DFT results

Crystal	Symmetry	Theory	ΔSC (no 4f moments) [meV]	London penetration length excluding 4f moments [nm]	Superconducting ξ with 4f magnetism excluded [nm]	γ (with electron-phonon mass enhancement) [mJ/(K² mol of formula units)]	Density of states at the Fermi level for both spins [per eV per atom]	Unscreened plasma frequency [eV]
TmPt2Si	Pnma, no. 62	DFT (r2SCAN)	0.043	78	1400	4.7	0.35	3.0